r²SCAN with independent particles and HSE06's gap predicts that CaSeBr (space group P2₁/c) has a spread in the absorption edge across light polarizations of 1.71 eV.
r²SCAN with independent particles and HSE06's gap gives KSb₃Te₂ (space group P3̄m1) (gap: HSE06, wavelength: 589, thickness: 30) a spread in the absorption edge across light polarizations of 0.29 eV, a linear absorption coefficient at a wavelength of 589 nm of 107.57 per μm, a photovoltaic efficiency limit for an absorber thickness of 30 nm of 14.2 % and an independent-particle electronic dielectric constant of 39.48.
r²SCAN+rVV10 with independent particles and HSE06's gap predicts that K2CuAuBr6 (space group P21/c) (gap: HSE06, wavelength: 1550, thickness: 500) has a spread in the absorption edge across light polarizations of 0.48 eV, a photovoltaic efficiency limit for an absorber thickness of 500 nm of 21.3 % and an independent-particle electronic dielectric constant of 11.44.
r²SCAN with independent particles and HSE06's gap predicts that Ba₂SrNbO₅(OH) (space group P1) (gap: HSE06, wavelength: 1064, thickness: 500) has a spread in the absorption edge across light polarizations of 0.21 eV, a linear absorption coefficient at a wavelength of 1064 nm of 0.00 per μm, an independent-particle electronic dielectric constant of 3.75 and an Abbe number of 35.5.
r²SCAN+rVV10 with independent particles and HSE06's gap predicts that Mg₆Al₆Ge₄S₁₉ (space group Pm) (gap: HSE06, wavelength: 589, thickness: 500) has a spread in the absorption edge across light polarizations of 0.53 eV, a linear absorption coefficient at a wavelength of 589 nm of 0.00 per μm, a photovoltaic efficiency limit for an absorber thickness of 500 nm of 6.5 % and an independent-particle electronic dielectric constant of 5.47.
r²SCAN+rVV10 with independent particles and HSE06's gap gives Li₁₁Si₆As₅Te₂₂ (space group C2) (gap: HSE06, wavelength: 589, thickness: 30) a spread in the absorption edge across light polarizations of 0.02 eV, a linear absorption coefficient at a wavelength of 589 nm of 24.30 per μm, a photovoltaic efficiency limit for an absorber thickness of 30 nm of 17.2 % and an independent-particle electronic dielectric constant of 12.96.
r²SCAN+rVV10 with independent particles and G0W0's gap gives Be(OH)2 (space group P212121) (gap: G0W0, wavelength: 157, thickness: 500) a spread in the absorption edge across light polarizations of 0.54 eV, a linear absorption coefficient at a wavelength of 157 nm of 0.00 per μm, an independent-particle electronic dielectric constant of 2.19 and an Abbe number of 122.4.
r²SCAN with independent particles and HSE06's gap gives ordered K₂.₅Li₀.₅Sb (space group P6₃/mmc) (gap: HSE06, wavelength: 589, thickness: 50) a spread in the absorption edge across light polarizations of 0.02 eV, a linear absorption coefficient at a wavelength of 589 nm of 10.05 per μm, a photovoltaic efficiency limit for an absorber thickness of 50 nm of 12.6 % and an independent-particle electronic dielectric constant of 6.08.
an independent-particle absorption spectrum (r²SCAN, shifted to HSE06's gap) predicts that LuAlO3 (space group R3c) has a spread in the absorption edge across light polarizations of 0.39 eV, a linear absorption coefficient at a wavelength of 589 nm of 0.00 per μm, a birefringence (λ = 589 nm) of 0.038 and a computed energy of the absorption threshold above the fundamental gap of 0.10 eV.
an independent-particle absorption spectrum (r²SCAN, shifted to HSE06's gap) gives CaIrO3-type aluminum oxide (space group Cmcm) a spread in the absorption edge across light polarizations of 1.33 eV, a linear absorption coefficient at a wavelength of 589 nm of 0.00 per μm, a birefringence (λ = 589 nm) of 0.026 and a computed energy of the absorption threshold above the fundamental gap of 0.06 eV. Experimentally, Al2O3 (sapphire, R-3c) has a size of the birefringence of 0.008 (single crystal, at 1053 nm).
r²SCAN with independent particles and G0W0's gap gives fresnoite (Ba₂TiSi₂O₈) (gap: G0W0, wavelength: 589, thickness: 500) a spread in the absorption edge across light polarizations of 0.41 eV, a linear absorption coefficient at a wavelength of 589 nm of 0.00 per μm, an independent-particle electronic dielectric constant of 2.87 and an Abbe number of 68.4.
r²SCAN with independent particles and HSE06's gap gives NaMg₄AlP₄ (space group C2/m) (gap: HSE06, wavelength: 450, thickness: 500) a spread in the absorption edge across light polarizations of 0.65 eV, a linear absorption coefficient at a wavelength of 450 nm of 4.26 per μm, a photovoltaic efficiency limit for an absorber thickness of 500 nm of 19.4 % and an independent-particle electronic dielectric constant of 7.67.
r²SCAN with independent particles and HSE06's gap predicts that Mg₂Au₃PaO₆ (space group C2/m) (gap: HSE06, wavelength: 589, thickness: 500) has a spread in the absorption edge across light polarizations of 0.56 eV, a linear absorption coefficient at a wavelength of 589 nm of 0.00 per μm, a photovoltaic efficiency limit for an absorber thickness of 500 nm of 4.5 %, an independent-particle electronic dielectric constant of 5.62 and an Abbe number of 12.2.